Calculated properties

Compound	Symmetry	System	Functional	Remark	Result
tetragonal K2YbCl4	I4/mmm, #139	-	PET-OMat-S (machine-learned potential)	-	lowest optical phonon at the zone centre (negative if imaginary) 31.31 cm⁻¹
orthorhombic Sr2YInS5	Cmc21, #36	-	r²SCAN	signs depend on the cell's orientation	second-harmonic coefficient (d31) -8.31 pm/V; second-harmonic coefficient (d33) 3.60 pm/V; second-harmonic coefficient (d32) 0.23 pm/V
monoclinic ordered Ga0.75Al0.25N	Pm, #6	-	r2SCAN shifted to the HSE06 gap	-	onset of direct absorption at 1 per μm 3.76 eV; calculated onset above band gap 0.04 eV; onset of direct absorption at 10 per μm 4.68 eV; direct absorption at 589 nm 0.00 per μm; efficiency of an ideal solar cell 0.5 μm thick by direct absorption 0.4 %
orthorhombic TiCu2	Cmcm, #63	calculated at 300 K	r²SCAN	-	cubic forces at classical thermal displacements percent of harmonic 15; four phonon percent of heat carrying phonons scattering 11; tunnelling percent of conductivity 3